First-principles data

Calculations on TaTi2C3 [#164] with PET-OMat-S (machine-learned potential) yield an enthalpy of formation of -0.84 eV atom⁻¹. Calculations on LiUO2(BO3) [P-1] with DFT (r2SCAN) yield a high-frequency relative permittivity of 3.51.